Simulation summary

formula, symmetry, method, remark, energy relative to the C2/m ordering [meV per atom]
Cd5S2Se2Te, "P1, No. 1", HSE, doubtful: it includes the strain energy of another functional's geometry, -4.830